Simulation summary

| Formula | Symmetry | Method | Remark | Result |
|---|---|---|---|---|
| AgMg2GaSe4 | I-42m | r2SCAN+rVV10 | - | net magnetic moment 0.00 μB per formula unit |
| Cd2MnOF4 | Cmcm | DFT-r2SCAN | another spin order may be lower | magnetic moment 4.99 μB/formula unit |
| stannite-type Cu2CdGeTe4 | - | DFT-PBEsol | - | magnetic moment per formula unit 0.00 μB |
| Sc4Pt3Ga | R3m | DFT-r2SCAN | - | net moment 0.00 μB/formula unit |